Simulation summary

compound; symmetry; functional; remark; result
Sc₃Cu₂AgSe₆; No. 162; r2SCAN meta-GGA; -; unit cell volume (12 atoms) 242.2 Å³
Y₈SiTe₃Se₃; No. 166; r2SCAN+rVV10; -; unit cell volume (hexagonal axes, 45 atoms) 1239 Å³
LiBaP; No. 194; r2SCAN meta-GGA; -; "unit cell volume (6 atoms) 154.1 Å³; volume per atom 25.69 Å³"
GdLu₇Mo₁₂O₄₈; No. 1; r2SCAN meta-GGA; -; "unit cell volume 884.0 Å³; number of formula units Z 1"
MoFe2Al; I4/mmm; EAM (force field); doubtful; unit cell volume (8 atoms) 109.3 Å³
CaCdSi₂O₆; No. 15; r2SCAN meta-GGA; -; unit cell volume (Z = 4) 488.0 Å³
CuHg2GaTe4; I-4; HSE06 hybrid DFT; -; "unit cell volume 498.6 Å³; number of formula units Z 2; volume per atom 31.17 Å³"
La₂ZnO₄; No. 139; HSE06 hybrid DFT; -; unit cell volume (Z = 2) 192.5 Å³
NaCdZn2GaSe4S; P212121; r2SCAN meta-GGA; -; "unit cell volume 949.6 Å³; number of formula units Z 4"
LaSi₂ (lanthanum disilicide); No. 191; r2SCAN meta-GGA; -; "unit cell volume 65.07 Å³; number of atoms in the cell 3; volume per atom 21.69 Å³"
Sr2Ag2Ga; C2/c; r2SCAN+rVV10; -; "unit cell volume 520.1 Å³; number of atoms in the cell 20"
FeMoO₃; No. 148; r2SCANh; -; "unit cell volume (hexagonal axes) 321.6 Å³; number of formula units Z 6; volume per atom 10.72 Å³"
Ag₃TeSeS₂F; No. 8; GGA-PBEsol; -; "unit cell volume 360.9 Å³; number of formula units Z 2"
Be₂SrAs₂; No. 164; HSE06 hybrid DFT; -; "unit cell volume 94.99 Å³; number of formula units Z 1"
Chevrel-phase MgMo₃Se₄; No. 2; r2SCAN meta-GGA; -; unit cell volume (Z = 2) 327.2 Å³
VZn; No. 129; r2SCAN meta-GGA; -; "unit cell volume 56.16 Å³; number of atoms in the cell 4"